First-principles data

When Sn₇TiMg₈N₁₆ in No. 1 is calculated with Meep, on r²SCAN with the gap of HSE06, the wire-grid extinction ratio at 193 nm is 40.5 dB and the wire-grid transmittance at 193 nm is 26 %.